Computed values

When La2CoAu (space group Amm2) is calculated with r²SCAN, the hull distance is 151 meV per atom, the E_coh per atom is 4.34 eV atom⁻¹, the N(E_F) is 0.63 per eV per atom, the γ_band is 5.96 mJ/(mol K²), the ρ is 8.89 g cm⁻³ and the spin-orbit-corrected formation energy per atom is -0.348 eV atom⁻¹.
When CuMg14Sb (space group P-6m2) is calculated with r²SCAN, the hull distance is 91 meV per atom, the E_coh per atom is 1.91 eV atom⁻¹, the N(E_F) is 0.39 per eV per atom, the γ_band is 14.7 mJ/(mol K²), the ρ is 2.53 g cm⁻³ and the spin-orbit-corrected formation energy per atom is -0.007 eV atom⁻¹.
We ran r²SCAN on InPd8Si2 (space group C2/m) and found that its hull distance is 53 meV per atom, its E_coh per atom is 4.61 eV atom⁻¹, its N(E_F) is 0.36 per eV per atom, its γ_band is 9.3 mJ/(mol K²) and its ρ is 10.01 g cm⁻³.
We ran r²SCAN on Ga4NiCo2 (space group I4/mmm) and found that its hull distance is 57 meV per atom, its E_coh per atom is 3.86 eV atom⁻¹, its N(E_F) is 0.43 per eV per atom, its γ_band is 7.07 mJ/(mol K²) and its ρ is 8.27 g cm⁻³.
We ran r²SCAN on Sn3PdLa2 (space group Cm) and found that its hull distance is 64 meV per atom, its E_coh per atom is 4.44 eV atom⁻¹, its N(E_F) is 0.52 per eV per atom, its γ_band is 7.44 mJ/(mol K²), its ρ is 7.66 g cm⁻³ and its spin-orbit-corrected formation energy per atom is -0.817 eV atom⁻¹.
When Ir4ZrCa2Ge3 (space group P-4m2) is calculated with r²SCAN, the hull distance is 25 meV per atom, the E_coh per atom is 5.77 eV atom⁻¹, the N(E_F) is 0.46 per eV per atom, the γ_band is 10.9 mJ/(mol K²), the ρ is 10.25 g cm⁻³ and the spin-orbit-corrected formation energy per atom is -0.757 eV atom⁻¹.
When Sc2Pt3 (space group Fdd2) is calculated with r²SCAN, the hull distance is 70 meV per atom, the E_coh per atom is 6.21 eV atom⁻¹, the N(E_F) is 0.38 per eV per atom, the γ_band is 4.45 mJ/(mol K²), the ρ is 12.88 g cm⁻³ and the spin-orbit-corrected formation energy per atom is -1.153 eV atom⁻¹.
When Zn3AgY2 (space group Fmmm) is calculated with r²SCAN, the hull distance is 27 meV per atom, the E_coh per atom is 2.98 eV atom⁻¹, the N(E_F) is 0.64 per eV per atom, the γ_band is 9.00 mJ/(mol K²) and the ρ is 6.51 g cm⁻³.
We ran r²SCAN on Tl5Na3 (space group I4/mmm) and found that its hull distance is 29 meV per atom, its E_coh per atom is 1.82 eV atom⁻¹, its N(E_F) is 0.45 per eV per atom, its γ_band is 8.48 mJ/(mol K²), its ρ is 8.17 g cm⁻³ and its spin-orbit-corrected formation energy per atom is -0.151 eV atom⁻¹.
We ran r²SCAN on BaIn4Ga3 (space group P4/mmm) and found that its hull distance is 4 meV per atom, its E_coh per atom is 2.84 eV atom⁻¹, its N(E_F) is 0.25 per eV per atom, its γ_band is 4.72 mJ/(mol K²) and its ρ is 6.53 g cm⁻³.
We ran r²SCAN on Zr4HfMg2 (space group Cmmm) and found that its hull distance is 99 meV per atom, its E_coh per atom is 4.58 eV atom⁻¹, its N(E_F) is 1.00 per eV per atom, its γ_band is 16.59 mJ/(mol K²), its ρ is 5.97 g cm⁻³ and its spin-orbit-corrected formation energy per atom is 0.071 eV atom⁻¹.
When In4Sc3La2 (space group P21/c) is calculated with r²SCAN, the hull distance is 7 meV per atom, the E_coh per atom is 3.85 eV atom⁻¹, the N(E_F) is 0.59 per eV per atom, the γ_band is 12.51 mJ/(mol K²) and the ρ is 5.83 g cm⁻³.